r²SCAN+rVV10 gives amorphous Ge–As–Te–Se (41 at.% Ge, 21 at.% As, 22 at.% Te and 16 at.% Se) (remark: a learned potential made the glass) a phonon entropy at 300 K of 4.94 k_B per atom and a zero-point energy of 25.4 meV per atom.